HfTiTa2Nb2C6 [P3m1] by PET-OMat-S (machine-learned potential) → unit cell volume 136.0 Å³, number of formula units Z 1, volume per atom 11.33 Å³
Ga2AlBP4 [R3m] by GFN1-xTB (tight binding) → unit cell volume (hexagonal axes) 471.4 Å³, number of atoms in the cell 24, volume per atom 19.64 Å³
VMo3Ge4Si4 [Imm2] by PBEsol → unit cell volume 333.7 Å³, number of atoms in the cell 24
ScFe2Si2 [I4/mmm] by r2SCAN → unit cell volume 143.7 Å³, number of formula units Z 2
LiBi2 [Cmcm] by MACE-MPA-0 (machine-learned potential) → unit cell volume (Z = 4) 336.7 Å³
SnTeS [P42mc] by HSE06+D3(BJ) → unit cell volume (6 atoms) 174.6 Å³
Na3TlBr4 [Pm-3m] by r2SCAN → unit cell volume 242.9 Å³, number of atoms in the cell 8
CoAl3O6 [R3] by r2SCAN → unit cell volume (hexagonal axes, Z = 3) 255.3 Å³